[DFT (r2SCAN)] BaSrYSbO6 (F-43m): principal EFG component V_zz at the Ba site = 0.00 ×10²¹ V/m², principal EFG component V_zz at the Sr site = 0.00 ×10²¹ V/m², principal EFG component V_zz at the Y site = 0.00 ×10²¹ V/m², principal EFG component V_zz at the Sb site = 0.00 ×10²¹ V/m², principal EFG component V_zz at the O site = 5.89 ×10²¹ V/m², η_Q(O) = 0.24
[r2SCAN+rVV10] tetragonal BaPt2Bi2 (No. 139): principal EFG component V_zz at the Ba site = 6.00 ×10²¹ V/m², η_Q(Ba) = 0.00, abs(C_Q) for Ba = 34.3 MHz, highest Ba NQR frequency = 17.1 MHz, principal EFG component V_zz at the Bi site = -30.5 ×10²¹ V/m², η_Q(Bi) = 0.00
[DFT (r2SCAN)] orthorhombic BaCaGa4 (No. 71): principal EFG component V_zz at the Ba site = 3.77 ×10²¹ V/m², η_Q(Ba) = 0.96, abs(C_Q) for Ba = 21.5 MHz, highest Ba NQR frequency = 12.3 MHz, principal EFG component V_zz at the Ca site = 0.28 ×10²¹ V/m², η_Q(Ca) = 0.34
[DFT (r2SCAN)] cubic Ca12Ni6In (No. 204): principal EFG component V_zz at the Ca site = 2.00 ×10²¹ V/m², η_Q(Ca) = 0.10, abs(C_Q) for Ca = 1.98 MHz, highest Ca NQR frequency = 0.423 MHz, principal EFG component V_zz at the Ni site = 1.90 ×10²¹ V/m², η_Q(Ni) = 0.26
[DFT (r2SCAN)] hexagonal Pd8Se (No. 189): principal EFG component V_zz at the Se site = -5.51 ×10²¹ V/m², η_Q(Se) = 0.00
[r2SCAN+rVV10] triclinic C19H30I2N5Rh (No. 1): principal EFG component V_zz at the Rh site = -7.25 ×10²¹ V/m², η_Q(Rh) = 0.24
[DFT (r2SCAN)] triclinic CaAs3 (No. 2): principal EFG component V_zz at the Ca site = 1.54 ×10²¹ V/m², η_Q(Ca) = 0.84, abs(C_Q) for Ca = 1.51 MHz, highest Ca NQR frequency = 0.300 MHz
[r2SCAN+rVV10] tetragonal Hg2IBr (No. 107): principal EFG component V_zz at the I site = 40.3 ×10²¹ V/m², η_Q(I) = 0.00, abs(C_Q) for I = 670 MHz, highest I NQR frequency = 201 MHz, principal EFG component V_zz at the Br site = 29.2 ×10²¹ V/m², η_Q(Br) = 0.00
[DFT (r2SCAN)] orthorhombic Y2FeRh2Ir2B4 (No. 69): principal EFG component V_zz at the Y site = -8.37 ×10²¹ V/m², η_Q(Y) = 0.78, principal EFG component V_zz at the Fe site = -2.54 ×10²¹ V/m², principal EFG component V_zz at the Rh site = 8.99 ×10²¹ V/m², η_Q(Rh) = 0.57
[r2SCAN+rVV10] Sr3La2Pt4Zn2 (P-3m1): principal EFG component V_zz at the La site = 7.23 ×10²¹ V/m², η_Q(La) = 0.00, abs(C_Q) for La = 36.0 MHz, highest La NQR frequency = 7.72 MHz, principal EFG component V_zz at the Zn site = 9.38 ×10²¹ V/m², η_Q(Zn) = 0.00
[DFT (r2SCAN)] tetragonal Pt9InSn2 (No. 123): principal EFG component V_zz at the In site = 0.41 ×10²¹ V/m², η_Q(In) = 0.00, abs(C_Q) for In = 7.67 MHz, highest In NQR frequency = 1.28 MHz, principal EFG component V_zz at the Sn site = -0.14 ×10²¹ V/m², η_Q(Sn) = 0.00
[r2SCAN+rVV10] rhombohedral ZnSnBiSb (No. 160): principal EFG component V_zz at the Bi site = 79.8 ×10²¹ V/m², η_Q(Bi) = 0.00, abs(C_Q) for Bi = 814 MHz, highest Bi NQR frequency = 136 MHz, principal EFG component V_zz at the Sb site = -15.7 ×10²¹ V/m², η_Q(Sb) = 0.00
[DFT (r2SCAN)] tetragonal BaRhPdSb2 (No. 129): principal EFG component V_zz at the Ba site = 0.38 ×10²¹ V/m², η_Q(Ba) = 0.00, abs(C_Q) for Ba = 2.17 MHz, highest Ba NQR frequency = 1.08 MHz, principal EFG component V_zz at the Rh site = 0.55 ×10²¹ V/m², η_Q(Rh) = 0.00
[r2SCAN+rVV10] hexagonal Mg(SH)I (No. 186): principal EFG component V_zz at the Mg site = 0.51 ×10²¹ V/m², η_Q(Mg) = 0.00, abs(C_Q) for Mg = 2.46 MHz, highest Mg NQR frequency = 0.738 MHz, principal EFG component V_zz at the H site = 2.13 ×10²¹ V/m², η_Q(H) = 0.00
[r2SCAN+rVV10] monoclinic Cs2VTeSe2 (No. 12): principal EFG component V_zz at the V site = 5.98 ×10²¹ V/m², η_Q(V) = 0.64, abs(C_Q) for V = 7.52 MHz, highest V NQR frequency = 1.54 MHz, principal EFG component V_zz at the Te site = -7.53 ×10²¹ V/m², η_Q(Te) = 0.32
[r2SCAN+rVV10] trigonal Bi2TeSeCl2 (No. 156): principal EFG component V_zz at the Te site = -2.03 ×10²¹ V/m², η_Q(Te) = 0.00, principal EFG component V_zz at the Se site = -7.31 ×10²¹ V/m², η_Q(Se) = 0.00
[DFT (r2SCAN)] TiV2Al4 (I4/mmm): principal EFG component V_zz at the Ti site = 1.12 ×10²¹ V/m², η_Q(Ti) = 0.00, abs(C_Q) for Ti = 6.69 MHz, highest Ti NQR frequency = 1.43 MHz, principal EFG component V_zz at the V site = -6.27 ×10²¹ V/m², η_Q(V) = 0.00
[DFT (r2SCAN)] Cr3Mn (Immm): principal EFG component V_zz at the Mn site = 0.92 ×10²¹ V/m², η_Q(Mn) = 0.30, abs(C_Q) for Mn = 7.32 MHz, highest Mn NQR frequency = 2.16 MHz
[DFT (r2SCAN)] orthorhombic Nb2P (No. 62): principal EFG component V_zz at the P site = 2.89 ×10²¹ V/m², η_Q(P) = 0.06
[r2SCAN+rVV10] rhombohedral CsK2Cu3P2 (No. 166): principal EFG component V_zz at the P site = 0.051 ×10²¹ V/m², η_Q(P) = 0.00
[r2SCAN+rVV10] triclinic Gd6FeCl10 (No. 2): principal EFG component V_zz at the Fe site = -11.0 ×10²¹ V/m², η_Q(Fe) = 0.14
[r2SCAN+rVV10] monoclinic Ag2TeSe2 (No. 12): principal EFG component V_zz at the Ag site = -6.40 ×10²¹ V/m², η_Q(Ag) = 0.47, principal EFG component V_zz at the Te site = -109 ×10²¹ V/m², η_Q(Te) = 0.04, principal EFG component V_zz at the Se site = -17.6 ×10²¹ V/m², η_Q(Se) = 0.39
[DFT (r2SCAN)] tetragonal Rh2Pt6Zn (No. 136): principal EFG component V_zz at the Rh site = 1.93 ×10²¹ V/m², η_Q(Rh) = 0.10, principal EFG component V_zz at the Zn site = -0.10 ×10²¹ V/m², η_Q(Zn) = 0.31, abs(C_Q) for Zn = 0.291 MHz, highest Zn NQR frequency = 0.086 MHz
[r2SCAN+rVV10] orthorhombic BaBi3 (No. 63): principal EFG component V_zz at the Ba site = -2.14 ×10²¹ V/m², η_Q(Ba) = 0.24, abs(C_Q) for Ba = 12.2 MHz, highest Ba NQR frequency = 6.17 MHz
[DFT (r2SCAN)] tetragonal Fe2NiPdN (No. 123): principal EFG component V_zz at the Fe site = -7.04 ×10²¹ V/m², η_Q(Fe) = 0.80, principal EFG component V_zz at the Ni site = 1.82 ×10²¹ V/m², η_Q(Ni) = 0.00, abs(C_Q) for Ni = 7.14 MHz, highest Ni NQR frequency = 3.57 MHz
[DFT (r2SCAN)] hexagonal Ca3CuIn3Ge2 (No. 189): principal EFG component V_zz at the Ge site = -14.5 ×10²¹ V/m², η_Q(Ge) = 0.00, abs(C_Q) for Ge = 68.5 MHz, highest Ge NQR frequency = 11.4 MHz
[r2SCAN+rVV10] cubic K2SnCl6 (No. 225): principal EFG component V_zz at the K site = 0.00 ×10²¹ V/m², principal EFG component V_zz at the Sn site = 0.00 ×10²¹ V/m², principal EFG component V_zz at the Cl site = 15.4 ×10²¹ V/m², η_Q(Cl) = 0.00, abs(C_Q) for Cl = 30.4 MHz, highest Cl NQR frequency = 15.2 MHz
[DFT (r2SCAN)] SrNiOS (P4/nmm): principal EFG component V_zz at the S site = 7.79 ×10²¹ V/m², η_Q(S) = 0.01, abs(C_Q) for S = 13.1 MHz, highest S NQR frequency = 6.53 MHz
[DFT (r2SCAN)] LaPt2P2 (P4/nmm): principal EFG component V_zz at the La site = -4.15 ×10²¹ V/m², η_Q(La) = 0.00, abs(C_Q) for La = 20.7 MHz, highest La NQR frequency = 4.43 MHz
[r2SCAN+rVV10] MgCr2Te4 (Fd-3m): principal EFG component V_zz at the Mg site = 0.00 ×10²¹ V/m², principal EFG component V_zz at the Cr site = -0.95 ×10²¹ V/m², η_Q(Cr) = 0.00, abs(C_Q) for Cr = 3.45 MHz, highest Cr NQR frequency = 1.73 MHz, principal EFG component V_zz at the Te site = 0.23 ×10²¹ V/m²
[DFT (r2SCAN)] orthorhombic CaZn2AlSi (No. 44): principal EFG component V_zz at the Ca site = 1.06 ×10²¹ V/m², η_Q(Ca) = 0.08, abs(C_Q) for Ca = 1.04 MHz, highest Ca NQR frequency = 0.224 MHz, principal EFG component V_zz at the Al site = -1.75 ×10²¹ V/m², η_Q(Al) = 0.29
[DFT (r2SCAN)] tetragonal TiCuZn (No. 129): principal EFG component V_zz at the Ti site = 0.82 ×10²¹ V/m², η_Q(Ti) = 0.00, abs(C_Q) for Ti = 4.92 MHz, highest Ti NQR frequency = 1.05 MHz, principal EFG component V_zz at the Cu site = -1.74 ×10²¹ V/m², η_Q(Cu) = 0.00